Computed values

| formula | symmetry | theory | remark | magnetization M [μB/atom] |
|---|---|---|---|---|
| rocksalt TbSe | - | DFT (r2SCAN) | 4f moments left out | 0.00 |
| rhombohedral Cd4 Mn1 S5 | R3m | DFT (r2SCAN) | - | 0.00 |
| Cs4MgBr6 | R-3c | DFT (r2SCAN) | - | 0.00 |
| PdPb2 | Fm-3m | DFT (PBE) | - | 0.00 |
| monoclinic B2 La1 N2 Th1 | P2₁/m | DFT (r2SCAN) | - | 0.00 |
| TiSnO4 | Pnc2 | DFT (r2SCAN) | - | 0.00 |
| orthorhombic F7 Ge2 Sc1 | Immm | r2SCAN+D4 | - | 0.00 |
| tetragonal Be1 Mn1 Se2 | I4̄2d | r2SCAN+rVV10 | - | 0.00 |
| monoclinic In3 Te6 Tl1 | Cm | DFT (r2SCAN) | - | 0.00 |
| orthorhombic N1 Se1 Ta1 | Pmmn | DFT (r2SCAN) | - | 0.00 |
| NpAsS | P21/m | DFT (r2SCAN) | the magnetic order is undecided | 1.32 |
| tetragonal Ag1 C2 Na1 | P4/mmm | DFT (r2SCAN) | - | 0.00 |
| tetragonal Ba1 Co2 O5 Y1 | P4/mmm | DFT (PBE) | - | 0.00 |
| tetragonal Be1 Cl4 I1 Na3 | P4/nmm | DFT (PBE) | - | 0.00 |
| monoclinic Cl4 Hg1 N2 Ti2 | P2₁/c | r2SCAN+rVV10 | - | 0.00 |
| rhombohedral H7 N1 Si1 | R3m | r2SCAN+D4 | - | 0.00 |
| NiMoO3 | R3c | r2SCAN+U | - | 0.00 |
| LiAlS2 | Pmc21 | r2SCANh | - | 0.00 |
| trigonal As2 H1 Mg2 Na1 | P3m1 | DFT (PBE) | - | 0.00 |
| tetragonal Ta1 Te1 V1 | P4/nmm | r2SCAN+rVV10 | - | 0.00 |
| RbMn2CuAs2 | P4/nmm | r2SCAN+rVV10 | - | 0.00 |
| hexagonal S2 W1 | P6₃/mmc | HSE06+D3 | - | 0.00 |
| orthorhombic Au1 Ga1 | Pnma | DFT (r2SCAN) | - | 0.00 |
| IrSeBr | F-43m | r2SCAN+rVV10 | - | 0.00 |